Computed values

With DFT (PBE), we obtain for LaFe2GeSi in P4/nmm a unit cell volume (10 atoms) of 169.3 Å³.